With GGA-PBEsol, we obtain for CdSb2 (Pna21) a unit cell volume (12 atoms) of 421.0 Å³ and a volume per atom of 35.09 Å³.

Calculations on hafnium titanate (P4̄m2, tetragonal) with PET-OMat-S (machine-learned potential) yield a volume of the unit cell of 64.28 Å³ and a number of atoms in the cell of 6.

With SevenNet-l3i5 (machine-learned potential), we obtain for LiSbO₂ (P2₁/m, monoclinic) a unit cell volume (Z = 2) of 136.9 Å³.

With GGA-PBEsol, we obtain for Al₆PAs₅ (P3m1, trigonal) a unit cell volume (Z = 1) of 269.9 Å³.

With PET-OMat-S (machine-learned potential), we obtain for NbPt₂Te₆ (C2/m, monoclinic) a conventional cell volume (Z = 2) of 493.9 Å³.

With r2SCAN+rVV10, we obtain for Y6In3O2 (I4/mmm) a cell volume V (22 atoms) of 535.3 Å³.

With r2SCAN+rVV10, we obtain for BaPtI (Pnma, orthorhombic) a unit cell volume (12 atoms) of 409.6 Å³.

With MACE-MPA-0 (machine-learned potential), we obtain for Hf2ZrGeO8 (R3m) a unit cell volume (hexagonal axes) of 382.9 Å³ and a number of formula units Z of 3.

Calculations on LaTa₂O₆ (R32, rhombohedral) with r²SCAN yield a cell volume (hexagonal axes) of 370.4 Å³ and a number of atoms in the cell of 27.

Calculations on germanium tetrabromide (P4̄3m, cubic) with SevenNet-0+D3(BJ) (machine-learned potential) yield a volume of the conventional unit cell of 187.5 Å³, a number of formula units Z of 1 and a volume per atom of 37.50 Å³.

With DFT-LDA, we obtain for Li₂TlAsI₆ (R3̄, rhombohedral) a conventional cell volume (hexagonal axes) of 1006 Å³ and a number of formula units Z of 3.

With r²SCAN, we obtain for Ag₁₂In₃Sn (P4/mmm, tetragonal) a volume of the unit cell (16 atoms) of 295.5 Å³.

With GGA-PBEsol, we obtain for LiCu2P2 (I4/mmm) a unit cell volume of 139.3 Å³ and a number of formula units Z of 2.

Calculations on CoPt₃Si₄ (Pm, monoclinic) with GGA-PBEsol yield a unit cell volume of 111.7 Å³ and a number of atoms in the cell of 8.

With PET-OMAD-S (machine-learned potential), we obtain for Y2ZrZn3 (P-3m1) a volume of the unit cell (6 atoms) of 121.6 Å³ and a volume per atom of 20.27 Å³.

With MACE-MPA-0 (machine-learned potential), we obtain for Sn₄HgS₅ (R3̄m, rhombohedral) a unit-cell volume (hexagonal axes) of 726.9 Å³ and a number of atoms in the cell of 30.

Calculations on SnPb3S3Se (Pmmm) with r²SCAN yield a unit cell volume of 214.8 Å³ and a number of atoms in the cell of 8.

Calculations on Mg₂Hg₃S₄Se (I4̄m2, tetragonal) with GGA-PBEsol yield a cell volume of 499.9 Å³, a number of atoms in the cell of 20 and a volume per atom of 25.00 Å³.

Calculations on A15 triniobium aluminide with PET-OMAD-S (machine-learned potential) yield a unit cell volume of 136.3 Å³ and a number of atoms in the cell of 8.

Calculations on KCoVO₄ (I4̄, tetragonal) with r2SCAN+U yield a volume of the unit cell (Z = 2) of 251.4 Å³.

Calculations on magnesium telluride (P3̄m1, trigonal) with DFT-LDA yield a unit cell volume of 124.4 Å³ and a number of formula units Z of 2.

With r2SCAN+rVV10, we obtain for Bi₂Mn(TeO₆)(SeO₄)₂ (P3̄1c, trigonal) a unit cell volume (40 atoms) of 571.6 Å³ and a volume per atom of 14.29 Å³.

Calculations on CaLa4Te5 (I4/mmm) with r2SCAN+rVV10 yield a conventional cell volume of 668.0 Å³ and a number of atoms in the cell of 20.

With r²SCAN, we obtain for Ta₃Mo₄Re (P4/mmm, tetragonal) a unit cell volume of 130.2 Å³ and a number of atoms in the cell of 8.

With r²SCAN, we obtain for KIrS2 (P-3m1) a cell volume V of 81.36 Å³ and a number of formula units Z of 1.

With GGA-PBE, we obtain for InAlGa₂As₄ (P4̄2m, tetragonal) a unit-cell volume (8 atoms) of 200.5 Å³.

With MACE-MPA-0 (machine-learned potential), we obtain for rhombohedral lanthanum gallate (R3̄c, rhombohedral) a volume of the conventional unit cell (hexagonal axes, 30 atoms) of 363.9 Å³.

Calculations on SrPdO2 (P4/mmm) with PET-MAD-S 1.6 (machine-learned potential) yield a cell volume (4 atoms) of 56.36 Å³.

Calculations on MgMnZn₂N (P4/mmm, tetragonal) with GGA-PBEsol (remark: not the ground state) yield a volume of the conventional unit cell (Z = 1) of 68.46 Å³ and a volume per atom of 13.69 Å³.

With r2SCAN+rVV10, we obtain for ZnBeTe₂ (I4̄2d, tetragonal) a cell volume (Z = 4) of 401.3 Å³.

With r²SCAN, we obtain for CsHg(CO₃)₂ (C2/c, monoclinic) a cell volume (40 atoms) of 687.2 Å³ and a volume per atom of 17.18 Å³.

Calculations on CoCu (P63/mmc) with PET-OMat-S (machine-learned potential) yield a unit cell volume of 45.29 Å³ and a number of formula units Z of 2.